crystal & symmetry & system & theory & result \\
\hline
Heusler Ru2FeSi & - & - & r²SCAN & modulus of rigidity 137 GPa; E 352 GPa; Poisson coefficient 0.28; mass density 9.38 g/cm^3; bulk modulus −V(∂P/∂V) 270 GPa; elastic anisotropy index Aᵁ 0.01 \\
La3AlO6 & Cmc21, No. 36 & Mg substitutional on Al, in the growth that favours it most & r2SCAN with HSE06 band edges & defect formation energy at mid-gap -0.42 eV \\